crystal; symmetry; functional; result
monoclinic AgPS₃; #12; HSE06+D3; cell volume (Z = 4) 402.6 Å³
tetragonal ZnIn₂; #140; PBE; "unit-cell volume (Z = 4) 275.6 Å³; volume per atom 22.97 Å³"
orthorhombic Cs₂UO₄; #65; PBEsol; "unit-cell volume 366.1 Å³; number of atoms in the cell 14"
Mn3S2Te; P63mc; PBEsol; "unit cell volume 285.2 Å³; number of atoms in the cell 12"
monoclinic BiIn₃Te₃; #8; r²SCAN+rVV10; "unit-cell volume 519.0 Å³; number of atoms in the cell 14"
rhombohedral PtCu₄; #166; EAM (force field); "cell volume V (hexagonal axes) 183.7 Å³; number of atoms in the cell 15; volume per atom 12.25 Å³"
tetragonal CoPdAl₂; #123; r²SCAN; unit cell volume (4 atoms) 52.08 Å³
NaMg2AlTe4; I-4; HSEsol; cell volume (Z = 2) 534.6 Å³